Calculated properties

Li3VRuO5 [P-1] by DFT (r2SCAN) (remark: another spin order may be lower) => net magnetisation per formula unit 1.0 μB
spinel CoMn2O4 by hybrid DFT (HSE06) => net magnetisation per formula unit 0.00 μB
RhVO4 [Pnc2] by SCAN => magnetic moment 0.00 μB per formula unit
NaBa2Mn3O6 [No. 69] by DFT (r2SCAN) (remark: another spin order may be lower) => magnetic moment per formula unit 10.00 μB
CaPdMnGe2 [No. 119] by r2SCAN+rVV10 (remark: other calculations of this phase find no net moment) => magnetic moment 3.68 μB per formula unit
BeMn2Co5C2 [P4/mbm] by DFT (PBE) (remark: another spin order may be lower) => total spin moment 9.15 μB per formula unit
LiCdCoF6 [No. 15] by PBE+U (remark: other calculations of this phase find no net moment) => magnetic moment 4.00 μB per formula unit
LuCuO3 [No. 185] by r2SCAN+U => magnetic moment 0.00 μB/formula unit